- CeAgSn in P63mc: DFT-r2SCAN E_above_hull 0.0 meV atom⁻¹, cohesive energy 4.02 eV per atom, total DOS at the Fermi energy 0.04 per eV per atom, γ_bare 0.27 mJ/(mol K²), ρ_calc 7.84 g/cm3, DFT+SOC formation energy -0.651 eV per atom
- Ti4CoPd(110) slab in P4/mmm, 8.5 Å thick: PBEsol+DMFT Sommerfeld parameter γ 22.500 mJ/(mol K²)
- germanium-arsenic-tellurium glass (29 at.% Ge, 41 at.% As and 30 at.% Te): r2SCAN+rVV10 (remark: a learned potential made the glass) vibrational contribution to the entropy at 300 K 4.99 k_B per atom, ZPE 25.1 meV atom⁻¹
- Sc3CoC4 in Immm: DFT-r2SCAN vibrational contribution to the entropy at 50 K 2.4 J/(mol K), vibrational contribution to the entropy at 100 K 18.4 J/(mol K), vibrational contribution to the entropy at 200 K 70.4 J/(mol K), vibrational contribution to the entropy at 298 K 120.8 J/(mol K), vibrational contribution to the entropy at 600 K 236.0 J/(mol K), vibrational contribution to the entropy at 1000 K 331.2 J/(mol K)
- Sr2Cu3O5 in Cmmm: DFT-r2SCAN vibrational contribution to the entropy at 50 K 14 J/(mol K), vibrational contribution to the entropy at 100 K 60 J/(mol K), vibrational contribution to the entropy at 200 K 158 J/(mol K), vibrational contribution to the entropy at 298 K 236 J/(mol K), vibrational contribution to the entropy at 600 K 394 J/(mol K), vibrational contribution to the entropy at 1000 K 518 J/(mol K)
- MoNi15Al4 in P4/mmm: DFT-r2SCAN E_above_hull 1 meV atom⁻¹, cohesive energy 4.84 eV per atom, total DOS at the Fermi energy 0.48 per eV per atom, γ_bare 22.6 mJ/(mol K²), ρ_calc 8.13 g/cm3
- BaPd5Sb3 in Cmcm: DFT-r2SCAN E_above_hull 0.0 meV atom⁻¹, cohesive energy 4.05 eV per atom, total DOS at the Fermi energy 0.41 per eV per atom, γ_bare 8.73 mJ/(mol K²), ρ_calc 8.79 g/cm3, DFT+SOC formation energy -0.686 eV per atom
- BaSr2LaPd in P4/mmm: DFT-r2SCAN E_above_hull 94 meV atom⁻¹, cohesive energy 2.98 eV per atom, total DOS at the Fermi energy 0.81 per eV per atom, γ_bare 9.55 mJ/(mol K²), ρ_calc 4.15 g/cm3
- ordered Ta0.625Nb0.375 in P4/mmm: PBEsol+DMFT Sommerfeld parameter γ 3.681 mJ/(mol K²)
- CoAuSn6 in R-3: PBEsol+DMFT Sommerfeld parameter γ 10.448 mJ/(mol K²)
- NaVF4 in P21/c: r2SCAN+U heat capacity at 50 K and constant volume 23.4 J/(mol K), heat capacity at 100 K and constant volume 61.2 J/(mol K), heat capacity at 200 K and constant volume 105.6 J/(mol K), heat capacity at 298 K and constant volume 125.4 J/(mol K), heat capacity at 600 K and constant volume 142.8 J/(mol K), heat capacity at 1000 K and constant volume 147.0 J/(mol K)
- HfCoCu4 in F-43m: PBEsol+DMFT Sommerfeld parameter γ 24.684 mJ/(mol K²)